Computed values

Task: estimate the Boltzmann equation in PET-OMat, on a structure that the potential relaxed and DFT didn't result for copper(II) chromate (space group P-1) (temperature: 300, grain: 20) (remark: without scattering by spins).
Answer: lattice thermal conductivity κb at 300 K from BTE calculations with an ML potential 2.01 W m-1 K-1, lattice thermal conductivity along [001] at 300 K obtained by solving the BTE with MLIP force constants 2.45 W m-1 K-1 and average lattice thermal conductivity at 300 K for a grain size of 20 nm (BTE, machine-learning potential) 1.53 W m-1 K-1

Q: What does hybrid DFT (HSE06) give for an interstitial Pd atom in monoclinic hafnium oxide?
A: The emission FWHM at 300 K for hole capture in charge state +1 is 0.75 eV.

Q: What does DFT (r2SCAN) give for Nb5CrMn4 (space group P4/mmm)?
A: The volume per atom is 14.3 Å^3/atom.

Task: estimate the r2SCAN+rVV10, from the optical spectrum result for Ag3TeSe4 (space group Cmmm).
Answer: plasma frequency of the Drude term 4.29 eV

Q: What does DFT-PBEsol give for substitutional Sc on the Zr site in ZrCuGa (space group F-43m) (sublattice concentration 1/8)?
A: The energy of substitution is 0.27 eV.

Task: estimate the DFT (r2SCAN) result for KTlSnF6 (space group P-31c).
Answer: mean Bader effective charge QB of K 0.91 e, mean Bader effective charge QB of Tl 0.92 e, mean Bader effective charge QB of Sn 2.82 e and mean Bader effective charge QB of F -0.78 e

Task: estimate the r2SCAN+rVV10 with HSE06 band edges result for an interstitial H atom in Ga4Sb3As (space group P-43m) (remark: further charges may be stable).
Answer: (+/-) charge transition level above the VBM 0.45 eV and (+/-) charge transition level below the CBM 0.01 eV

Task: estimate the DFT (r2SCAN) result for Mg6Zn5 (space group C2/m).
Answer: hyperbolic spectral bandwidth Δ(ħω) 0.00 eV and mean interband ε″ (800–2500 nm) 71

Q: What does SevenNet-0 (machine-learned potential) give for RhPtAl2 (space group Cmmm) (remark: doubtful: it relaxed to a cell whose proportions differ from the given one's by over 8%)?
A: The lowest zone-center optical phonon frequency (negative if imaginary) is 76.68 cm⁻¹.

Task: estimate the r2SCAN+rVV10 result for Ac4GeSe3 (space group I4/mmm).
Answer: magnetic moment 0.00 μB per atom

Task: estimate the r2SCAN+rVV10 with HSE06 band edges result for cadmium selenide (space group P63mc).
Answer: p-type pinning energy E_pin(p) − E_VBM -0.20 eV and n-type doping limit below the CBM -0.90 eV

Task: estimate the DFT (r2SCAN) result for Zn4InGaO7 (space group P63/mmc) (for T = 300 K).
Answer: phonon frequency below which 50% of the heat is carried 81 cm⁻¹ and phonon frequency below which 90% of the heat is carried 166 cm⁻¹

Q: What does vdW-DF2 give for B1 rubidium bromide?
A: The formation energy per atom is -1.90 eV per atom.
Experiment gives it a formation enthalpy of -394.6 kJ/mol (cubic, 298 K).

Q: What does DFT (r2SCAN) give for La4Ag3O4S4 (space group I-42m)?
A: The ρλ along the worst axis is 199 ×10⁻¹⁶ Ω m².

Task: estimate the DFT (r2SCAN) result for PdSnAs (space group F-43m).
Answer: DOS at the Fermi level 0.58 per eV per atom

Task: estimate the SevenNet-l3i5 (machine-learned potential) result for SrAcO2I (space group I4mm).
Answer: formation energy per atom -2.80 eV per atom

Q: What does DFT (r2SCAN) give for MgAu4 (space group I4/m)?
A: The formation energy per atom is -0.33 eV per atom.

Q: What does hybrid DFT (HSE06) give for a (10-1)-oriented surface of triclinic magnesium pyroborate (terminated by O over Mg, from the bulk band edges)?
A: The E_vac − E_CBM is 0.30 eV.

Task: estimate the vdW-DF-cx result for HfGeTe (space group P4/nmm).
Answer: magnetic moment 0.00 μB per atom

Q: What does DFT (r2SCAN) give for Zr2Zn3Al3 (space group Pmmm) (+1.5% isotropic strain within the (100) plane)?
A: The longest Zn–neighbour distance in the first coordination sphere is 2.920 Å and the lattice strain perpendicular to the (100) planes is -0.875 %.

Task: estimate the DFT (r2SCAN) result for SrCu2F6 (space group C2/m).
Answer: shear modulus μ 20.0 GPa, elastic modulus (E) 54.0 GPa, Poisson's ratio 0.35, volumetric mass density 4.24 g/cm^3, bulk modulus under hydrostatic loading 59.4 GPa and elastic anisotropy (universal index) 3.2

Q: What does r2SCAN+rVV10 with HSE06 band edges give for a film of CuSbS2(001) on Pb2ZrTiO6(110) [perovskite (100)]?
A: The valence-band edge of CuSbS2 above that of Pb2ZrTiO6 is 1.51 eV.

Q: What does SCAN give for L12 PtNi3 (space group Pm-3m) (ε_biax = +2% in the (110) plane, all other strains zero)?
A: The density of electronic states g(E) within roughly 0.2 eV on either side of the Fermi level is 1.209 states/eV per atom, the average vF is 2.806 10⁵ m/s, the spin polarization near EF is -74.06 % and the largest single-site spin moment (m_max) is 0.935 Bohr magnetons.

Task: estimate the DFT (LDA) result for substitutional As on the Bi site in trirutile MgBi2O6 (dopant: As, 25%) (remark: doubtful: the k-points may have missed a band edge, or a crossing of bands).
Answer: calculated E_gap (HOMO-LUMO) 0.018 eV